DFT results

compound; space group; functional; refractive index at 589 nm (along b); refractive index at 589 nm (nearly perpendicular to the ab plane); refractive index at 589 nm (at 8° from a)
Mg2TaNi3Bi3; Cc; r²SCAN shifted to the HSE06 gap; 4.34; 4.46; 4.21